Calculations on F7SrV in P2_1/m with DFT (r2SCAN) yield a largest ωLO among the polar modes of 731 cm^-1.
Calculations on the Y_Zr–Ti_Zr center in monoclinic zirconium dioxide in P2_1/c with PBE0 yield a binding energy ((Ti_Zr–Y_Zr) (q = 0) from Ti_Zr (q = 0) + Y_Zr (q = 0), positive if bound) of 0.43 eV, a binding energy ((Ti_Zr–Y_Zr) (q = -1) from Ti_Zr (q = 0) + Y_Zr (q = -1), positive if bound) of 0.20 eV and a binding energy ((Ti_Zr–Y_Zr) (q = -2) from Ti_Zr (q = -1) + Y_Zr (q = -1), positive if bound) of -0.11 eV.
With r2SCAN+D3(BJ), we obtain for Nb2S8TaW in Imm2 a volume per atom of 19.1 Å³ per atom.
Calculations on Cs2F5Zn in P4/mmm with DFT (PBEsol) yield a density of states within about 0.4 eV of the Fermi energy of 0.583 states/eV per atom, a Voigt–Reuss–Hill shear modulus of 11.63 GPa, an isotropic Young's modulus in the Voigt–Reuss–Hill (VRH) scheme of 29.80 GPa, a C11 of 36.17 GPa, a C12 of 6.66 GPa and a C13 of 18.90 GPa.